DFT results

1. Mg4Rh7Sb6 in Im-3m: r2SCAN energy above the convex hull 36 meV atom⁻¹, cohesive energy 4.12 eV per atom, density of states at the Fermi level 0.26 per eV per atom, bare linear specific-heat coefficient γ_b 10.5 mJ/(mol K²), ρ 8.36 g/cc, formation energy with SOC -0.574 eV per atom
2. Sc2IrPtAl4 in Amm2: r2SCAN energy above the convex hull 40 meV atom⁻¹, cohesive energy 5.38 eV per atom, density of states at the Fermi level 0.52 per eV per atom, bare linear specific-heat coefficient γ_b 9.76 mJ/(mol K²), ρ 7.03 g/cc, formation energy with SOC -0.973 eV per atom
3. Sr4Nb3O10 in I4/mmm: r2SCAN energy above the convex hull 11 meV atom⁻¹, cohesive energy 6.30 eV per atom, density of states at the Fermi level 0.24 per eV per atom, bare linear specific-heat coefficient γ_b 9.7 mJ/(mol K²), ρ 5.61 g/cc
4. AgSn4 in P4/nbm: r2SCAN energy above the convex hull 151 meV atom⁻¹, cohesive energy 3.03 eV per atom, density of states at the Fermi level 0.49 per eV per atom, bare linear specific-heat coefficient γ_b 5.80 mJ/(mol K²), ρ 7.47 g/cc, formation energy with SOC 0.155 eV per atom
5. AgPd3S4 in P42/m: r2SCAN energy above the convex hull 23 meV atom⁻¹, cohesive energy 3.73 eV per atom, density of states at the Fermi level 0.27 per eV per atom, bare linear specific-heat coefficient γ_b 5.12 mJ/(mol K²), ρ 6.30 g/cc
6. CoNi2 in Immm: r2SCAN energy above the convex hull 6 meV atom⁻¹, cohesive energy 4.69 eV per atom, density of states at the Fermi level 0.75 per eV per atom, bare linear specific-heat coefficient γ_b 5.28 mJ/(mol K²), ρ 9.24 g/cc
7. Mg2Pd6BP in P-1: r2SCAN energy above the convex hull 84 meV atom⁻¹, cohesive energy 4.29 eV per atom, density of states at the Fermi level 0.35 per eV per atom, bare linear specific-heat coefficient γ_b 8.2 mJ/(mol K²), ρ 8.05 g/cc
8. Ir2GeSi in P21/m: r2SCAN energy above the convex hull 18 meV atom⁻¹, cohesive energy 6.23 eV per atom, density of states at the Fermi level 0.51 per eV per atom, bare linear specific-heat coefficient γ_b 4.80 mJ/(mol K²), ρ 13.5 g/cc, formation energy with SOC -0.511 eV per atom
9. Sc2Mn3Ge in Ama2: r2SCAN energy above the convex hull 66 meV atom⁻¹, cohesive energy 3.97 eV per atom, density of states at the Fermi level 0.64 per eV per atom, bare linear specific-heat coefficient γ_b 9.06 mJ/(mol K²), ρ 5.40 g/cc
10. Sr2Cu5Zn5 in Pmmm: r2SCAN energy above the convex hull 28 meV atom⁻¹, cohesive energy 2.69 eV per atom, density of states at the Fermi level 0.39 per eV per atom, bare linear specific-heat coefficient γ_b 11.2 mJ/(mol K²), ρ 6.70 g/cc
11. In6Ga8Sn in R-3: r2SCAN energy above the convex hull 80 meV atom⁻¹, cohesive energy 2.61 eV per atom, density of states at the Fermi level 0.40 per eV per atom, bare linear specific-heat coefficient γ_b 14.2 mJ/(mol K²), ρ 6.40 g/cc, formation energy with SOC 0.079 eV per atom
12. YRh2In5 in Immm: r2SCAN energy above the convex hull 114 meV atom⁻¹, cohesive energy 3.83 eV per atom, density of states at the Fermi level 0.37 per eV per atom, bare linear specific-heat coefficient γ_b 7.04 mJ/(mol K²), ρ 8.34 g/cc
13. Zr3Zn2Al3 in Cmcm: r2SCAN energy above the convex hull 39 meV atom⁻¹, cohesive energy 4.34 eV per atom, density of states at the Fermi level 0.38 per eV per atom, bare linear specific-heat coefficient γ_b 7.28 mJ/(mol K²), ρ 5.57 g/cc
14. Hf3FeAl3Ge2 in P-62m: r2SCAN energy above the convex hull 38 meV atom⁻¹, cohesive energy 5.22 eV per atom, density of states at the Fermi level 0.53 per eV per atom, bare linear specific-heat coefficient γ_b 11.16 mJ/(mol K²), ρ 9.13 g/cc, formation energy with SOC -0.527 eV per atom
15. Ba4AuIn2 in I4/mmm: r2SCAN energy above the convex hull 62 meV atom⁻¹, cohesive energy 2.86 eV per atom, density of states at the Fermi level 0.71 per eV per atom, bare linear specific-heat coefficient γ_b 11.76 mJ/(mol K²), ρ 5.74 g/cc, formation energy with SOC -0.515 eV per atom
16. SrCa2MgAu4 in R-3m: r2SCAN energy above the convex hull 69 meV atom⁻¹, cohesive energy 3.39 eV per atom, density of states at the Fermi level 0.59 per eV per atom, bare linear specific-heat coefficient γ_b 11.20 mJ/(mol K²), ρ 8.62 g/cc, formation energy with SOC -0.723 eV per atom